DFT results

[SevenNet-0 (machine-learned potential)] Au3Ag (space group I4/mmm): unit-cell volume = 144.8 Å³, number of atoms in the cell = 8
[vdW-DF-cx] BaCaMg2In2 (space group P-3m1): cell volume = 182.8 Å³, number of formula units Z = 1, volume per atom = 30.47 Å³
[r²SCAN] Ni3CuZn2 (space group P4/mmm): volume of the conventional unit cell (Z = 1) = 67.92 Å³, volume per atom = 11.32 Å³
[r2SCAN+rVV10] BaCa4Te5 (space group I4/mmm): unit cell volume = 690.6 Å³, number of formula units Z = 2